We ran MACE-MPA-0 (machine-learned potential) on AlCuNi (space group Imma, No. 74) and found that its volume is 13 Å³ per atom.